DFT results

r2SCAN+rVV10 gives the (100) monoclinic C₅H₈O₅Zn surface in P2₁/c, no. 14 (terminated by H over H, from the bulk band edges) a CBM depth below vacuum of 1.52 eV.